First-principles data

Crystal; Method; Result
Pt₂Ge₃ (001) [Pnma]/CdO (100) [Fm3̄m] interface; r2SCAN+rVV10; "closest atomic contact across the interface 1.88 Å; interfacial dipole energy 1.18 eV"
SmRh (111) [Pm3̄m]/TlInTe₂ (100) [I4/mcm] interface; r2SCAN+rVV10; "closest atomic contact across the interface 2.64 Å; interfacial dipole energy -1.20 eV"
MoP (101̄0) [P6̄m2]/Ca₃BiN (100) [Pm3̄m] interface; r2SCAN+rVV10; closest atomic contact across the interface 1.62 Å
Ba₂OTe (001) [P4/nmm]/In₂O₃ (100) [Ia3̄] interface; r2SCAN+rVV10; closest atomic contact across the interface 2.38 Å
Pm-3m BaMoO3(110) on F-43m CdS(110); r2SCAN+rVV10; "closest atomic contact across the interface 2.46 Å; interfacial dipole energy -0.997 eV"
P63/m Nb3S4(10-10) on I4mm Pb2ZrTiO6(100) [perovskite (110)]; r2SCAN+rVV10; closest atomic contact across the interface 1.95 Å
TmAu (111) [Pm3̄m]/Al₂O₃ (0001) [R3̄c] interface; r2SCAN+rVV10; "closest atomic contact across the interface 2.38 Å; interfacial dipole energy 0.319 eV"
ScB₂ (0001) [P6/mmm]/LaCrO₃ (110) [Pnma] interface; r2SCAN+rVV10; "closest atomic contact across the interface 2.06 Å; interfacial dipole energy 0.830 eV"
LuMg (100) [Pm3̄m]/In₂S₃ (001) [I4₁/amd] interface; r2SCAN+rVV10; "closest atomic contact across the interface 2.48 Å; interfacial dipole energy -2.01 eV"
Fm-3m Pt(111) on Pnma SrCaGe(001); r2SCAN+rVV10; "closest atomic contact across the interface 2.45 Å; interfacial dipole energy 3.36 eV"
WN (101̄0) [P6̄m2]/MoO₃ (100) [Pnma] interface; r2SCAN+rVV10; "closest atomic contact across the interface 2.74 Å; interfacial dipole energy -1.51 eV"
Im-3m Mo(110) on P-31m SrSb2O6(10-11); r2SCAN+rVV10; "closest atomic contact across the interface 2.04 Å; interfacial dipole energy 0.34 eV"
SiC₂N₄ (100) [Pn3̄m]/HfO₂ (111̄) [P2₁/c] interface; r2SCAN+rVV10; closest atomic contact across the interface 1.63 Å
Fd-3m TiW(110) [bcc (110)] on P212121 Ag2SiO3(011); r2SCAN+rVV10; "closest atomic contact across the interface 2.04 Å; interfacial dipole energy 0.47 eV"
P21/m ZrTe3(001) on F-43m GaAs(110); r2SCAN+rVV10; "closest atomic contact across the interface 3.21 Å; interfacial dipole energy -0.335 eV"
Cmcm ZrSi2(001) on P42/mnm SnO2(101); r2SCAN+rVV10; "closest atomic contact across the interface 1.72 Å; interfacial dipole energy -1.48 eV"
Pnma Co2Si(101) on I4mm Pb2ZrTiO6(100) [perovskite (110)]; r2SCAN+rVV10; "closest atomic contact across the interface 1.69 Å; interfacial dipole energy 0.91 eV"
Ag (111) [Fm3̄m]/Sr₃GaN₃ (0001) [P6₃/m] interface; r2SCAN+rVV10; "closest atomic contact across the interface 2.48 Å; interfacial dipole energy 1.92 eV"
TiSb₂ (110) [I4/mcm]/LiH (100) [Fm3̄m] interface; r2SCAN+rVV10; "closest atomic contact across the interface 2.94 Å; interfacial dipole energy 0.422 eV"
HfB₂ (101̄1) [P6/mmm]/BaSi₂O₅ (100) [Pnma] interface; r2SCAN+rVV10; "closest atomic contact across the interface 2.16 Å; interfacial dipole energy 3.25 eV"
YRh₂ (110) [Fd3̄m]/CdTe (110) [F4̄3m] interface; r2SCAN+rVV10; "closest atomic contact across the interface 2.61 Å; interfacial dipole energy -0.24 eV"
P42/mnm RuO2(100) on P42/mnm ZnF2(100), fit 4; r2SCAN+rVV10; "closest atomic contact across the interface 1.96 Å; interfacial dipole energy -0.955 eV"
GdNbO₄ (221̄) [C2/c]/Si (111) [Fd3̄m] interface; r2SCAN+rVV10; closest atomic contact across the interface 1.70 Å
PtCoO₂ (0001) [R3̄m]/AlN (112̄0) [P6₃mc] interface; r2SCAN+rVV10; "closest atomic contact across the interface 2.09 Å; interfacial dipole energy 0.21 eV"
Ni₃B (011) [Pnma]/LiCl (100) [Fm3̄m] interface; r2SCAN+rVV10; "closest atomic contact across the interface 2.27 Å; interfacial dipole energy 1.10 eV"
P4/nmm PbClF(001) on Fd-3m C(100); r2SCAN+rVV10; closest atomic contact across the interface 2.96 Å
FeRh (110) [Pm3̄m]/XeF₂ (101) [I4/mmm] interface; r2SCAN+rVV10; "closest atomic contact across the interface 1.76 Å; interfacial dipole energy -2.63 eV"
YSi (001) [Cmcm]/GeO₂ (101) [P4₂/mnm] interface, lattice match 2; r2SCAN+rVV10; "closest atomic contact across the interface 1.79 Å; interfacial dipole energy -2.25 eV"
I-42d MgGeAs2(001) on F-43m ZnTe(100); r2SCAN+rVV10; minimum atom–atom separation across the interface 2.41 Å
V₃S (100) [I4̄2m]/AlSb (110) [F4̄3m] interface; r2SCAN+rVV10; "closest atomic contact across the interface 2.32 Å; interfacial dipole energy -0.54 eV"
P63/mmc CuAlO2(10-10) on I-4 Cu2ZnSnS4(100); r2SCAN+rVV10; closest atomic contact across the interface 2.05 Å
TaNi₂ (110) [I4/mmm]/Ge (111) [Fd3̄m] interface; r2SCAN+rVV10; "closest atomic contact across the interface 2.35 Å; interfacial dipole energy 0.01 eV"